crystal  symmetry  case  method  result
Ni4Pt  I4/m  -  GGA-PBEsol  density of states within about 0.4 eV of the Fermi level 1.497 states/eV per atom; spin polarisation near the Fermi level -53.49 %; largest spin moment on one atom 0.635 μB
Co6MgP4  P-6m2  substitutional As on the P site (9-fold site), 1 in every 12 substituted  BEEF-vdW  density of states within about 0.4 eV of the Fermi level 0.631 states/eV per atom
ordered SnS1.5Se0.25Te0.25  P3m1  -  HSE  density of states within about 0.4 eV of the Fermi level 0.101 states/eV per atom
Hg3Pb3S2Te4  P4mm  -  GGA-PBEsol  density of states within about 0.4 eV of the Fermi level 0.401 states/eV per atom